formula  symmetry  method  average interband ε2 from 800 to 2500 nm  volume-normalized absorption cross-section of a small spherical particle in water, averaged over λ = 700–1350 nm [μm² per μm³]  volume-normalized absorption cross-section of a small spherical particle in water, averaged over λ = 400–700 nm [μm² per μm³]
Sc2N  I4_1/amd  DFT-r2SCAN  17.0  10.4  17.6